First-principles data

Fe5 Ga1 in #12 by MACE-MPA-0 (machine-learned potential) → volume of the conventional unit cell (12 atoms) 146.2 Å³, volume per atom 12.18 Å³
NaCr3O8 in C2/m by PBE → unit-cell volume 332.9 Å³, number of formula units Z 2
Nb8 Ni3 Ru1 in #12 by SG4 → unit cell volume 369.6 Å³, number of formula units Z 2
Al4P3As in R3m by vdW-DF-cx → unit cell volume (hexagonal axes) 507.1 Å³, number of formula units Z 3